Formula	expt.	Theory	a [Å]
bcc caesium	a = 6.045 Å (bcc, probably low temperature)	r2SCAN+D3	6.211